Calculated properties

crystal & space group & theory & result & experiment \\
\hline
Zr$_{3}$MoAu$_{2}$ intermetallic & P4/mmm, tetragonal & PBEsol+DMFT & γ$_{el}$ 13.038 mJ/(mol K²) & - \\
A7 P & R$\bar{3}$m, rhombohedral & PET-OMAD-S (machine-learned potential) & minimum optical phonon frequency ω$_{min}$ at the Γ point (imaginary modes negative) 237.2 cm-1; mean linear thermal expansivity at room temperature 17.83 10⁻⁶/K; Grüneisen parameter at room temperature 1.470; isobaric heat capacity C$_{p}$ at room temperature 22.07 J/(mol K); entropy at 298.15 K 21.37 J/(mol K) & P (phase not stated): linear thermal expansion coefficient = 125.3 10⁻⁶/K (273 to 313 K), heat capacity = 23.5 J/(mol K); P (white phosphorus, I-43m): Grüneisen parameter = 1.28 (derived from expansion, compressibility and heat capacity); P4 (phase not stated): standard entropy = 164.4 J/(mol K) (298 K) \\
CuRhAsO$_{6}$ & P$\bar{3}$1c, trigonal & r2SCAN meta-GGA & lattice vibrational entropy at 50 K 6.3 J/(mol K); lattice vibrational entropy at 100 K 30.6 J/(mol K); lattice vibrational entropy at 200 K 91.8 J/(mol K); lattice vibrational entropy at 298 K 149.4 J/(mol K); lattice vibrational entropy at 600 K 281.7 J/(mol K); lattice vibrational entropy at 1000 K 389.7 J/(mol K) & - \\
BaAs$_{2}$O$_{6}$ & C2/c, monoclinic & r2SCAN meta-GGA & C$_{v}$(50 K) 32.4 J/(mol K); C$_{v}$(100 K) 71.1 J/(mol K); C$_{v}$(200 K) 126.9 J/(mol K); C$_{v}$(298 K) 162.0 J/(mol K); C$_{v}$(600 K) 203.4 J/(mol K); C$_{v}$(1000 K) 216.0 J/(mol K) & - \\
Ti$_{4}$C$_{3}$N & Pm$\bar{3}$m, cubic & r2SCAN meta-GGA & formation energy relative to the convex hull 0.0 meV atom⁻¹; cohesive energy (E$_{coh}$) 7.05 eV atom⁻¹; N(E$_{F}$) 0.21 per eV per atom; Sommerfeld constant without mass enhancement 4.00 mJ/(mol K²); theoretical density 5.04 g/cm^3 & - \\
Ba$_{4}$Pd$_{3}$Pt intermetallic & Pmm2, orthorhombic & r2SCAN meta-GGA & formation energy relative to the convex hull 14 meV atom⁻¹; cohesive energy (E$_{coh}$) 3.92 eV atom⁻¹; N(E$_{F}$) 0.12 per eV per atom; Sommerfeld constant without mass enhancement 2.24 mJ/(mol K²); theoretical density 7.28 g/cm^3; E$_{form}$ (SOC) -0.632 eV atom⁻¹ & - \\
lanthanum indium telluride (La$_{4}$InTe$_{3}$) & I4/mmm, tetragonal & r2SCAN+rVV10 & formation energy relative to the convex hull 0.0 meV atom⁻¹; cohesive energy (E$_{coh}$) 4.94 eV atom⁻¹; N(E$_{F}$) 0.37 per eV per atom; Sommerfeld constant without mass enhancement 6.96 mJ/(mol K²); theoretical density 6.40 g/cm^3; E$_{form}$ (SOC) -1.555 eV atom⁻¹ & - \\
Sc4SeS4 & C2/m & r2SCAN meta-GGA & formation energy relative to the convex hull 43 meV atom⁻¹; cohesive energy (E$_{coh}$) 5.51 eV atom⁻¹; N(E$_{F}$) 0.44 per eV per atom; Sommerfeld constant without mass enhancement 9.27 mJ/(mol K²); theoretical density 3.51 g/cm^3 & - \\
bismuth gallium oxide (BiGa$_{3}$O$_{6}$) & Cmc2$_{1}$, orthorhombic & PET-MAD, harmonic, on a structure that the potential relaxed and DFT didn't & ω$_{upper}$/ω$_{lower}$ of the lowest phonon gap (MLIP, 1 if none) 1.03; MLIP zero-point energy E$_{ZPE}$ 66.0 meV atom⁻¹; vibrational entropy at 298 K by a learned potential 205 J/(mol K) & - \\
B11 TiAu & - & PBEsol+DMFT & γ$_{el}$ 2.930 mJ/(mol K²) & - \\
indium chromium bromide (InCrBr$_{4}$) & Cccm, orthorhombic & r2SCAN+U+rVV10 & formation energy relative to the convex hull 95 meV atom⁻¹; N(E$_{F}$) 0.18 per eV per atom; Sommerfeld constant without mass enhancement 2.52 mJ/(mol K²); theoretical density 4.56 g/cm^3 & - \\
lead gallium oxide (PbGa$_{2}$O$_{4}$) & Ama2, orthorhombic & r2SCAN meta-GGA & C$_{v}$(50 K) 35.7 J/(mol K); C$_{v}$(100 K) 70.0 J/(mol K); C$_{v}$(200 K) 112.0 J/(mol K); C$_{v}$(298 K) 135.8 J/(mol K); C$_{v}$(600 K) 162.4 J/(mol K); C$_{v}$(1000 K) 170.1 J/(mol K) & - \\
europium nickel aluminum silicide (EuNiAl$_{4}$Si$_{2}$) & P4/mmm, tetragonal & r2SCAN meta-GGA & formation energy relative to the convex hull 0.0 meV atom⁻¹; cohesive energy (E$_{coh}$) 4.29 eV atom⁻¹; N(E$_{F}$) 0.25 per eV per atom; Sommerfeld constant without mass enhancement 4.72 mJ/(mol K²); theoretical density 4.53 g/cm^3 & - \\
hafnium iron germanide (HfFeGe$_{2}$) & P4/nmm, tetragonal & r2SCAN meta-GGA & formation energy relative to the convex hull 4 meV atom⁻¹; cohesive energy (E$_{coh}$) 5.11 eV atom⁻¹; N(E$_{F}$) 0.38 per eV per atom; Sommerfeld constant without mass enhancement 3.60 mJ/(mol K²); theoretical density 9.69 g/cm^3; E$_{form}$ (SOC) -0.413 eV atom⁻¹ & - \\
Ti$_{2}$In intermetallic & Cmcm, orthorhombic & r2SCAN meta-GGA & formation energy relative to the convex hull 0.0 meV atom⁻¹; cohesive energy (E$_{coh}$) 4.14 eV atom⁻¹; N(E$_{F}$) 0.53 per eV per atom; Sommerfeld constant without mass enhancement 3.72 mJ/(mol K²); theoretical density 6.24 g/cm^3 & - \\
YSc$_{2}$CBi & P4/mmm, tetragonal & r2SCAN meta-GGA & formation energy relative to the convex hull 100 meV atom⁻¹; cohesive energy (E$_{coh}$) 5.13 eV atom⁻¹; N(E$_{F}$) 0.66 per eV per atom; Sommerfeld constant without mass enhancement 7.80 mJ/(mol K²); theoretical density 6.43 g/cm^3; E$_{form}$ (SOC) -0.698 eV atom⁻¹ & - \\
SnBi$_{3}$ intermetallic & Pmm2, orthorhombic & r2SCAN+rVV10 & formation energy relative to the convex hull 67 meV atom⁻¹; cohesive energy (E$_{coh}$) 2.71 eV atom⁻¹; N(E$_{F}$) 0.41 per eV per atom; Sommerfeld constant without mass enhancement 3.92 mJ/(mol K²); theoretical density 9.29 g/cm^3; E$_{form}$ (SOC) 0.080 eV atom⁻¹ & - \\
strontium iron carbide (SrFeC) & P4/nmm, tetragonal & r2SCAN+rVV10 & formation energy relative to the convex hull 168 meV atom⁻¹; cohesive energy (E$_{coh}$) 4.80 eV atom⁻¹; N(E$_{F}$) 0.25 per eV per atom; Sommerfeld constant without mass enhancement 1.80 mJ/(mol K²); theoretical density 4.75 g/cm^3 & - \\
CaY$_{2}$CuAu$_{2}$In$_{3}$ & Amm2, orthorhombic & r2SCAN meta-GGA & formation energy relative to the convex hull 0.0 meV atom⁻¹; cohesive energy (E$_{coh}$) 3.87 eV atom⁻¹; N(E$_{F}$) 0.45 per eV per atom; Sommerfeld constant without mass enhancement 9.54 mJ/(mol K²); theoretical density 8.45 g/cm^3; E$_{form}$ (SOC) -0.749 eV atom⁻¹ & - \\
iron gallium boride (Fe$_{6}$GaB$_{2}$) & Immm, orthorhombic & r2SCAN, harmonic, at constant volume & harmonic heat capacity C$_{V}$ at 298 K (r2SCAN) 189.9 J/(mol K) & - \\
MgB & R-3m & r2SCAN meta-GGA & entropy at 298.15 K 29.50 J/(mol K) & - \\
La$_{2}$Ni$_{5}$Cu$_{5}$ intermetallic & Pmmm, orthorhombic & r2SCAN meta-GGA & formation energy relative to the convex hull 0.0 meV atom⁻¹; cohesive energy (E$_{coh}$) 4.43 eV atom⁻¹; N(E$_{F}$) 0.53 per eV per atom; Sommerfeld constant without mass enhancement 14.9 mJ/(mol K²); theoretical density 8.42 g/cm^3 & - \\
SrMoSiO$_{5}$ & C2/c, monoclinic & r2SCAN+U & C$_{v}$(50 K) 20.8 J/(mol K); C$_{v}$(100 K) 57.6 J/(mol K); C$_{v}$(200 K) 112.8 J/(mol K); C$_{v}$(298 K) 143.2 J/(mol K); C$_{v}$(600 K) 180.0 J/(mol K); C$_{v}$(1000 K) 192.0 J/(mol K) & - \\
calcium rhodium arsenide (Ca$_{2}$Rh$_{3}$As$_{4}$) & Fmmm, orthorhombic & r2SCAN meta-GGA & formation energy relative to the convex hull 127 meV atom⁻¹; cohesive energy (E$_{coh}$) 4.33 eV atom⁻¹; N(E$_{F}$) 0.50 per eV per atom; Sommerfeld constant without mass enhancement 10.53 mJ/(mol K²); theoretical density 6.56 g/cm^3 & - \\